Calculated properties

r2SCAN+rVV10 run on Ca(H2SO4)2(HSO4)2 in No. 2 finished: nearest-neighbour H–O distance = 1.00 Å, nearest-neighbour S–O distance = 1.44 Å, nearest-neighbour Ca–O distance = 2.30 Å
r2SCAN run on Sr2UN3 in Fddd finished: nearest-neighbour U–N distance = 2.29 Å, nearest-neighbour Sr–N distance = 2.57 Å
r2SCAN run on Cs2AgMgF6 in No. 123 finished: nearest-neighbour Mg–F distance = 1.99 Å, nearest-neighbour Ag–F distance = 2.11 Å, nearest-neighbour Cs–F distance = 2.99 Å
r2SCAN run on Sc2IrO6 in No. 136 finished: nearest-neighbour Ir–O distance = 1.92 Å, nearest-neighbour Sc–O distance = 2.08 Å